At the r2SCAN with hybrid band edges level, a-Sr<sub>0.8</sub>Mg<sub>0.2</sub>O on a 4H-SiC substrate (remark: a learned potential made the glass) shows a hole barrier of 1.62 eV.